## Hf3Zr6O in Cmc21
r²SCAN results
shortest Hf–O distance: 2.24 Å
shortest Zr–O distance: 2.28 Å
shortest Zr–Zr bond length: 3.15 Å
shortest Hf–Zr distance: 3.16 Å

## YPd9In2 in P4/mmm
r²SCAN results
shortest Pd–Pd bond length: 2.80 Å
shortest Pd–In distance: 2.81 Å
shortest Y–Pd distance: 2.86 Å

## rhombohedral Zn12Pd5Ba2 in #166
r²SCAN results
shortest Pd–Zn distance: 2.58 Å
shortest Ba–Pd distance: 3.21 Å

## tetragonal TaInMnO6 in #102
r2SCAN+U results
shortest Mn–O distance: 1.91 Å
shortest Ta–O distance: 1.97 Å
shortest In–O distance: 2.12 Å

## orthorhombic ZnFe in #51
r²SCAN results
shortest Fe–Fe bond length: 2.50 Å
shortest Zn–Zn bond length: 2.57 Å

## KHgF3 in Pm-3m
r²SCAN results
shortest Hg–F distance: 2.26 Å
shortest K–F distance: 3.19 Å

## Ba2NCl in R3m
r2SCAN+rVV10 results
shortest Ba–N distance: 2.75 Å
shortest Ba–Cl distance: 3.29 Å

## monoclinic Ga2HgCl8 in #12
r2SCAN+rVV10 results
shortest Ga–Cl distance: 2.13 Å
shortest Hg–Cl distance: 2.67 Å

## orthorhombic Al8Co2Nd in #55
r²SCAN results
shortest Co–Al distance: 2.31 Å
shortest Nd–Al distance: 3.13 Å

## monoclinic C5H4N4O in #14
r2SCAN+rVV10 results
shortest H–O distance: 1.04 Å
shortest C–H distance: 1.08 Å
shortest N–N bond length: 1.30 Å
shortest C–N distance: 1.33 Å

## tetragonal Ce2CaSe2F4 in #139
r²SCAN results
shortest Ca–F distance: 2.40 Å
shortest Ce–F distance: 2.58 Å
shortest Ce–Se distance: 3.01 Å

## hexagonal Fe7B3 in #186
r²SCAN results
shortest Fe–B distance: 2.05 Å